Computed values

* Nb2W4C3N3 [#156]: SevenNet-l3i5 (machine-learned potential) formation energy -0.16 eV per atom
* VTaC [#11]: vdW-DF2 formation energy -0.46 eV per atom
* Na3GaS3 [P21/c]: r²SCAN formation energy -1.23 eV per atom
* Bi4MnS7 [#12]: r²SCAN formation energy -0.54 eV per atom